Task: estimate the r2SCAN+U result for Ni5MnO8 (nickel manganese oxide) (C2/m).
Answer: net magnetic moment μ 0.2 μB/atom